Computed values

- In2BeS4 (I-42m, #121): r²SCAN specific heat at constant volume at 298 K 0.411 J/g·K
- SrCuSbSe3 (P21/m): r²SCAN+rVV10 specific heat at constant volume at 298 K 0.285 J/g·K
- ZnPdScO4 (C2/c): r²SCAN specific heat at constant volume at 298 K 0.487 J/g·K
- GaCdPS (R3m, #160): r²SCAN specific heat at constant volume at 298 K 0.367 J/g·K
- CaLiAs (Pnma, #62): r²SCAN specific heat at constant volume at 298 K 0.553 J/g·K
- Ca4NF5 (Immm): r²SCAN specific heat at constant volume at 298 K 0.804 J/g·K
- potassium tetrafluoroaurate (KAuF4) (I4/mcm, #140): r²SCAN specific heat at constant volume at 298 K 0.412 J/g·K
- monoclinic erbium oxyhydroxide: r²SCAN specific heat at constant volume at 298 K 0.351 J/g·K
- Sr6CdHfB6O18 (R-3, #148): r²SCAN specific heat at constant volume at 298 K 0.468 J/g·K
- SnZnBa2S5 (Cmc21, #36): r²SCAN+rVV10 specific heat at constant volume at 298 K 0.338 J/g·K
- Sr2LaCu2GaO7 (Ima2): r²SCAN specific heat at constant volume at 298 K 0.434 J/g·K
- Ba2IrO5 (Pnma): r²SCAN specific heat at constant volume at 298 K 0.298 J/g·K
- SrCaF4 (R-3m): r²SCAN specific heat at constant volume at 298 K 0.654 J/g·K
- ScKTeSe (R3m, #160): r²SCAN+rVV10 specific heat at constant volume at 298 K 0.330 J/g·K
- Zn2PtO4 (P4322): r²SCAN specific heat at constant volume at 298 K 0.343 J/g·K
- Ho2HfS5 (Pnma): r²SCAN specific heat at constant volume at 298 K 0.273 J/g·K
- SrMgP3O2N5 (P21/c): r²SCAN specific heat at constant volume at 298 K 0.588 J/g·K
- In2Sr3As4 (Pnnm, #58): r²SCAN+rVV10 specific heat at constant volume at 298 K 0.273 J/g·K
- nickel perrhenate (NiRe2O8) (C2/m, #12): r²SCAN+U+rVV10 specific heat at constant volume at 298 K 0.357 J/g·K
- Rb8I4Br3Cl (R-3m): r²SCAN+rVV10 specific heat at constant volume at 298 K 0.269 J/g·K
- Zn3Te2Se (Cc, #9): r²SCAN+rVV10 specific heat at constant volume at 298 K 0.270 J/g·K
- GeTa2O6 (Cc): r²SCAN specific heat at constant volume at 298 K 0.324 J/g·K
- manganese sulfate (MnSO4) (Pmn21, #31): r²SCAN+U specific heat at constant volume at 298 K 0.655 J/g·K
- AlGaN2 (Pmc21, #26): r²SCAN specific heat at constant volume at 298 K 0.519 J/g·K
- LiSr3Be3B3O9F4 (R3m, #160): r²SCAN specific heat at constant volume at 298 K 0.677 J/g·K
- HfSeS (P3m1, #156): r²SCAN+rVV10 specific heat at constant volume at 298 K 0.240 J/g·K
- Ag2BaF8 (I-4, #82): r²SCAN specific heat at constant volume at 298 K 0.464 J/g·K
- ZnCa4O5 (I4, #79): r²SCAN specific heat at constant volume at 298 K 0.686 J/g·K
- ScCu2O4 (C2/c, #15): r²SCAN specific heat at constant volume at 298 K 0.561 J/g·K
- Ga2BaAs2O7 (R32, #155): r²SCAN specific heat at constant volume at 298 K 0.427 J/g·K
- MnAg2SiSe4 (Pmn21, #31): r²SCAN+rVV10 specific heat at constant volume at 298 K 0.304 J/g·K
- AlCd2AgS4 (I-42m, #121): r²SCAN specific heat at constant volume at 298 K 0.369 J/g·K